Compound, Space group, Method, Conventional cell volume (Z = 2) [Å³]
SnC₃O₈, C2, DFT (LDA), 218.1